NaMnF4 (space group P2_1/c); DFT-HSE06; unit cell volume (12 atoms): 157.7 Å³
Cs2MgBeCl6 (space group P-3m1); DFT-r2SCAN; unit cell volume: 269.0 Å³; number of atoms in the cell: 10
Li5HF4 (space group R-3m); PET-MAD-S 1.6+D3(BJ) (machine-learned potential); cell volume V (hexagonal axes, 30 atoms): 233.3 Å³; volume per atom: 7.777 Å³
enargite-type copper thiophosphate; PET-OMat-S (machine-learned potential); conventional cell volume (Z = 2): 279.6 Å³
Rb4BiAs3 (space group C222_1); r²SCAN+rVV10; volume of the conventional unit cell: 2340 Å³; number of formula units Z: 8
CdHgSTe (space group P3m1); r²SCAN+SOC; conventional cell volume: 121.2 Å³; number of atoms in the cell: 4
Gd3Pd2Ni11B2 (space group Cmmm); PBE+U; volume of the conventional unit cell: 488.9 Å³; number of formula units Z: 2
Ta3O8 (space group Pmma); SevenNet-l3i5 (machine-learned potential); unit cell volume: 608.4 Å³; number of formula units Z: 4
BaRuZn3 (space group Pm-3m); DFT-r2SCAN; unit cell volume: 115.2 Å³; number of formula units Z: 1
CsTlTcFCl5 (space group Imm2); PET-MAD-S 1.6 (machine-learned potential); unit cell volume: 491.4 Å³; number of atoms in the cell: 18
MgZn2Te3 (space group P3m1); MACE-MPA-0 (machine-learned potential); unit cell volume: 376.7 Å³; number of atoms in the cell: 12
Zn4Te3Se (space group P-43m); PET-OMAD-S (machine-learned potential); cell volume: 212.4 Å³; number of atoms in the cell: 8
MgCd3Ir4Rh4Al4 (space group P-43m); PET-OMat-S (machine-learned potential); unit cell volume (16 atoms): 241.0 Å³
Sc4PtAgAu2 (space group R-3m); DFT-r2SCAN; conventional cell volume (hexagonal axes, Z = 3): 457.7 Å³; volume per atom: 19.07 Å³
Ba3SnTe4 (space group P4/mmm); r²SCAN+rVV10; conventional cell volume (Z = 1): 325.1 Å³
BaTmCuS3 (space group Pnma); DFT-r2SCAN; unit cell volume: 563.3 Å³; number of atoms in the cell: 24
Sc4InN5 (space group Immm); DFT-PBEsol; volume of the unit cell: 228.7 Å³; number of atoms in the cell: 20
Cu5Fe2Cr3O10 (space group C2/m); DFT-HSE06; conventional cell volume (40 atoms): 445.2 Å³
chalcopyrite ZGP; DFT-r2SCAN; cell volume V (Z = 4): 318.4 Å³
monoclinic cobalt monogermanide; DFT-r2SCAN; unit cell volume: 207.4 Å³; number of atoms in the cell: 16
MgSiAs2 (space group R-3m); MACE-MPA-0 (machine-learned potential); volume of the conventional unit cell (hexagonal axes): 225.4 Å³; number of atoms in the cell: 12
tin sesquioxide (space group R-3); vdW-DF; unit cell volume (hexagonal axes): 548.8 Å³; number of atoms in the cell: 30
Ga3Al2BN6 (space group Cm); DFT-PBEsol; volume of the unit cell: 242.7 Å³; number of atoms in the cell: 24
BaInZn2Ge (space group Imm2); DFT-HSE06; cell volume V (10 atoms): 238.4 Å³; volume per atom: 23.84 Å³